Simulation summary

At the HSE06 level, TaCr2Mn intermetallic (space group F-43m) (+2.4% biaxial strain in the (111) plane) shows a density of states within about 0.2 eV of the Fermi energy of 0.275 states/eV per atom, a mean carrier speed at the Fermi energy of 2.810 10⁵ m/s, a total energy per atom referenced to zero strain of 15.29 meV/atom and an average in-plane stress (tensile positive) of 8.690 GPa.
At the LDA level, a sheet of InSb2Te4 (two layers, parallel, Te over Sb) (remark: doubtful) shows a density of states within about 0.2 eV of the Fermi energy of 0.489 states/eV per atom.
According to LDA, Sc2ZnAl3 (space group R-3m) has a density of states within about 0.2 eV of the Fermi energy of 0.700 states/eV per atom.
At the LDA level, MoNi2 intermetallic (space group P6/mmm) shows a density of states within about 0.2 eV of the Fermi energy of 0.901 states/eV per atom and a mean carrier speed at the Fermi energy of 3.881 10⁵ m/s.
At the MS-B86bl level, V2W2Mo3 (space group C2/m) shows a density of states within about 0.2 eV of the Fermi energy of 0.502 states/eV per atom.
At the r2SCAN+rVV10 level, WCu4 intermetallic (space group I4/m) shows a density of states within about 0.2 eV of the Fermi energy of 0.635 states/eV per atom.
At the PBEsol level, the (11-20) surface of La4N2O (space group R-3m) (5.4 Å film) shows a density of states within about 0.2 eV of the Fermi energy of 0.798 states/eV per atom.
At the HISS+SOC level, MgIr3 intermetallic (space group Imm2) (at 12 GPa) shows a density of states within about 0.2 eV of the Fermi energy of 0.341 states/eV per atom and a mean carrier speed at the Fermi energy of 6.822 10⁵ m/s.
At the HSE06 level, ScZrGa intermetallic (space group I4mm) (on the lattice of ScZrAl) shows a density of states within about 0.2 eV of the Fermi energy of 0.515 states/eV per atom and a mean carrier speed at the Fermi energy of 4.433 10⁵ m/s.
According to MS-B86bl, strontium magnesium indium germanide (SrMg2InGe) (space group I4mm) (at 4.5 GPa) has a density of states within about 0.2 eV of the Fermi energy of 0.250 states/eV per atom.
According to PBEsol, SrPb4 (space group I4/mmm) has a density of states within about 0.2 eV of the Fermi energy of 0.404 states/eV per atom, an elastic stiffness c11 of 34.10 GPa, an elastic stiffness c12 of 34.25 GPa, an elastic stiffness c13 of 34.88 GPa, an elastic stiffness c33 of 63.53 GPa and an elastic stiffness c44 of 5.49 GPa.
According to PBEsol, the D1a Ni4W(101) surface (11.9 Å film) has a density of states within about 0.2 eV of the Fermi energy of 0.904 states/eV per atom.